First-principles data

Sr8IrPd2 (C2/m, #12) / r2SCAN+rVV10 / formation energy: -0.21 eV/atom
La8CoPt2 (C2/m, #12) / r²SCAN / elastic constant C44: 18.9 GPa / elastic constant C55: 16.5 GPa / elastic constant C66: 10.9 GPa / elastic constant C15: -4.6 GPa / elastic constant C25: -3.4 GPa / elastic constant C35: 1.2 GPa
Rh8Sn32H (P2), no spin / r²SCAN / calculated E_gap: 0.00 eV
YPd2SiP (I4mm, #107) / BLYP / mean density of states in a window of roughly ±0.4 eV centred on E_F: 0.369 states/eV per atom